First-principles data

Q: What does SOGGA give for In3Ga2P5 (Cm)?
A: The unit-cell volume is 459.7 Å³, the number of formula units Z is 2 and the volume per atom is 22.99 Å³.

Task: estimate the HSEsol result for Zn3Al2Te6 (C2).
Answer: unit-cell volume (22 atoms) 641.5 Å³

Task: estimate the r2SCAN+U result for FeCrO3 (R32).
Answer: unit-cell volume (hexagonal axes, Z = 6) 298.5 Å³ and volume per atom 9.950 Å³

Q: What does SevenNet-l3i5 (machine-learned potential) give for YRu4As12 (Im-3)?
A: The unit-cell volume is 634.1 Å³ and the number of formula units Z is 2.